[GFN1-xTB (tight binding)] Sn7Si in P-43m: unit cell volume = 259.8 Å³, number of formula units Z = 1, volume per atom = 32.48 Å³
[DFT-PBEsol] Al2C2Ca in P2/m: conventional cell volume (Z = 1) = 72.48 Å³, volume per atom = 14.50 Å³